Calculated properties

## Na9Li3BiNb3O16 (R3m)
r²SCAN results
unit cell volume (hexagonal axes): 1129 Å³
number of atoms in the cell: 96

## Rb3Ba2UTe6 (C2/m)
r2SCAN+rVV10 results
unit cell volume: 1017 Å³
number of atoms in the cell: 24
volume per atom: 42.39 Å³

## BeTe (Fm-3m)
WC results
conventional cell volume: 150.9 Å³
number of atoms in the cell: 8
volume per atom: 18.86 Å³

## In2Al2PAs3 (Cm)
GGA-PBEsol results
cell volume: 395.0 Å³
number of formula units Z: 2